First-principles data

r2SCAN meta-GGA gives monoclinic Ag8 Al1 Ga2 [C2/m, #12] an energy above hull of 34 meV/atom, a cohesive energy of 2.93 eV/atom, a states at Fermi level of 0.27 per eV per atom, an unenhanced Sommerfeld coefficient of 7.0 mJ/(mol K²) and a density of 9.25 g/cm³.
r2SCAN meta-GGA predicts that tetragonal Au6 Pd1 Zn1 [I4/mmm, #139] has an energy above hull of 24 meV/atom, a cohesive energy of 3.40 eV/atom, a states at Fermi level of 0.31 per eV per atom, an unenhanced Sommerfeld coefficient of 5.92 mJ/(mol K²), a density of 16.77 g/cm³ and a formation energy with spin-orbit coupling of -0.136 eV/atom.
r2SCAN meta-GGA predicts that Sc5ZrAl6 [Immm] has an energy above hull of 39 meV/atom, a cohesive energy of 4.40 eV/atom, a states at Fermi level of 0.46 per eV per atom, an unenhanced Sommerfeld coefficient of 13.0 mJ/(mol K²) and a density of 3.46 g/cm³.
r2SCAN meta-GGA gives tetragonal Al2 Mn1 Rh1 [P4/mmm, #123] an energy above hull of 68 meV/atom, a cohesive energy of 4.64 eV/atom, a states at Fermi level of 0.36 per eV per atom, an unenhanced Sommerfeld coefficient of 3.40 mJ/(mol K²) and a density of 6.50 g/cm³.
r2SCAN+rVV10 predicts that monoclinic Cr1 Mo2 Se4 Te2 [Pc, #7] has an energy above hull of 78 meV/atom, a cohesive energy of 4.06 eV/atom, a states at Fermi level of 0.06 per eV per atom, an unenhanced Sommerfeld coefficient of 1.26 mJ/(mol K²), a density of 6.76 g/cm³ and a formation energy with spin-orbit coupling of -0.548 eV/atom.
r2SCAN meta-GGA gives orthorhombic Ge1 In3 Sc4 [Pmm2, #25] an energy above hull of 123 meV/atom, a cohesive energy of 3.93 eV/atom, a states at Fermi level of 0.82 per eV per atom, an unenhanced Sommerfeld coefficient of 15.44 mJ/(mol K²) and a density of 5.41 g/cm³.
r2SCAN meta-GGA predicts that tetragonal Nb1 Pt1 Ta2 [P42/mmc, #131] has an energy above hull of 0.0 meV/atom, a cohesive energy of 7.47 eV/atom, a states at Fermi level of 1.19 per eV per atom, an unenhanced Sommerfeld coefficient of 11.20 mJ/(mol K²), a density of 15.65 g/cm³ and a formation energy with spin-orbit coupling of -0.478 eV/atom.
r2SCAN meta-GGA gives tetragonal Fe1 Mg1 Rh2 [P4/mmm, #123] an energy above hull of 0.0 meV/atom, a cohesive energy of 4.72 eV/atom, a states at Fermi level of 0.29 per eV per atom, an unenhanced Sommerfeld coefficient of 2.76 mJ/(mol K²) and a density of 8.45 g/cm³.
r2SCAN meta-GGA predicts that hexagonal As1 C2 In1 Ta4 [P-6m2, #187] has an energy above hull of 69 meV/atom, a cohesive energy of 7.09 eV/atom, a states at Fermi level of 0.39 per eV per atom, an unenhanced Sommerfeld coefficient of 7.36 mJ/(mol K²), a density of 13.05 g/cm³ and a formation energy with spin-orbit coupling of -0.552 eV/atom.
r2SCAN meta-GGA predicts that tetragonal Ag7 In2 Mg3 [I4/mmm, #139] has an energy above hull of 1 meV/atom, a cohesive energy of 2.65 eV/atom, a states at Fermi level of 0.25 per eV per atom, an unenhanced Sommerfeld coefficient of 7.0 mJ/(mol K²) and a density of 7.98 g/cm³.
r2SCAN+rVV10 gives orthorhombic As3 Ba2 Si1 [Cmce, #64] an energy above hull of 50 meV/atom, a cohesive energy of 4.03 eV/atom, a states at Fermi level of 0.34 per eV per atom, an unenhanced Sommerfeld coefficient of 4.86 mJ/(mol K²) and a density of 4.94 g/cm³.
r2SCAN meta-GGA gives cubic Ba2 O6 Pa1 Zn1 [Fm-3m, #225] an energy above hull of 52 meV/atom, a cohesive energy of 5.81 eV/atom, a states at Fermi level of 0.28 per eV per atom, an unenhanced Sommerfeld coefficient of 6.7 mJ/(mol K²), a density of 7.39 g/cm³ and a formation energy with spin-orbit coupling of -2.941 eV/atom.
r2SCAN meta-GGA gives tetragonal Cu2 Hf1 Mg1 [P4/mmm, #123] an energy above hull of 65 meV/atom, a cohesive energy of 4.05 eV/atom, a states at Fermi level of 0.46 per eV per atom, an unenhanced Sommerfeld coefficient of 4.32 mJ/(mol K²), a density of 8.44 g/cm³ and a formation energy with spin-orbit coupling of -0.090 eV/atom.
r2SCAN meta-GGA gives monoclinic Mg1 N1 Sc3 [Cm, #8] an energy above hull of 62 meV/atom, a cohesive energy of 4.56 eV/atom, a states at Fermi level of 0.67 per eV per atom, an unenhanced Sommerfeld coefficient of 7.90 mJ/(mol K²) and a density of 3.02 g/cm³.
r2SCAN meta-GGA predicts that rhombohedral B2 Ca3 Ga1 Ni6 [R-3m, #166] has an energy above hull of 0.0 meV/atom, a cohesive energy of 4.50 eV/atom, a states at Fermi level of 0.50 per eV per atom, an unenhanced Sommerfeld coefficient of 14.0 mJ/(mol K²) and a density of 5.72 g/cm³.
r2SCAN meta-GGA gives monoclinic Cu4 Y3 Zn2 [C2/m, #12] an energy above hull of 22 meV/atom, a cohesive energy of 3.72 eV/atom, a states at Fermi level of 0.75 per eV per atom, an unenhanced Sommerfeld coefficient of 15.93 mJ/(mol K²) and a density of 6.39 g/cm³.
r2SCAN meta-GGA gives orthorhombic Al2 In9 Sr3 [Immm, #71] an energy above hull of 57 meV/atom, a cohesive energy of 2.80 eV/atom, a states at Fermi level of 0.36 per eV per atom, an unenhanced Sommerfeld coefficient of 12.0 mJ/(mol K²) and a density of 5.91 g/cm³.
r2SCAN meta-GGA gives tetragonal Ag1 Sc2 Sn4 [I4/mmm, #139] an energy above hull of 83 meV/atom, a cohesive energy of 3.76 eV/atom, a states at Fermi level of 0.44 per eV per atom, an unenhanced Sommerfeld coefficient of 7.21 mJ/(mol K²), a density of 6.67 g/cm³ and a formation energy with spin-orbit coupling of -0.334 eV/atom.
r2SCAN meta-GGA gives orthorhombic Ce2 N3 Y1 [Immm, #71] an energy above hull of 19 meV/atom, a cohesive energy of 6.17 eV/atom, a states at Fermi level of 0.74 per eV per atom, an unenhanced Sommerfeld coefficient of 10.50 mJ/(mol K²) and a density of 7.20 g/cm³.
r2SCAN meta-GGA predicts that rhombohedral As2 Au2 Ca1 Li2 [R-3m, #166] has an energy above hull of 0.0 meV/atom, a cohesive energy of 3.34 eV/atom, a states at Fermi level of 0.13 per eV per atom, an unenhanced Sommerfeld coefficient of 2.10 mJ/(mol K²), a density of 7.56 g/cm³ and a formation energy with spin-orbit coupling of -0.801 eV/atom.
r2SCAN meta-GGA predicts that Hf3Ni20B6 [Fm-3m] has an energy above hull of 0.0 meV/atom, a cohesive energy of 5.59 eV/atom, a states at Fermi level of 0.65 per eV per atom, an unenhanced Sommerfeld coefficient of 44.1 mJ/(mol K²), a density of 9.97 g/cm³ and a formation energy with spin-orbit coupling of -0.446 eV/atom.
r2SCAN meta-GGA gives triclinic Ag2 In1 Sn2 [P-1, #2] an energy above hull of 127 meV/atom, a cohesive energy of 2.84 eV/atom, a states at Fermi level of 0.30 per eV per atom, an unenhanced Sommerfeld coefficient of 3.50 mJ/(mol K²), a density of 7.99 g/cm³ and a formation energy with spin-orbit coupling of 0.095 eV/atom.
r2SCAN+U+rVV10 gives TlV2Br6 [C2/m] an energy above hull of 38 meV/atom, a states at Fermi level of 0.43 per eV per atom, an unenhanced Sommerfeld coefficient of 9.18 mJ/(mol K²), a density of 4.76 g/cm³ and a formation energy with spin-orbit coupling of -1.027 eV/atom.
r2SCAN meta-GGA predicts that La2PdPt3Sn2 [P3m1] has an energy above hull of 49 meV/atom, a cohesive energy of 5.43 eV/atom, a states at Fermi level of 0.53 per eV per atom, an unenhanced Sommerfeld coefficient of 10.08 mJ/(mol K²), a density of 11.3 g/cm³ and a formation energy with spin-orbit coupling of -0.958 eV/atom.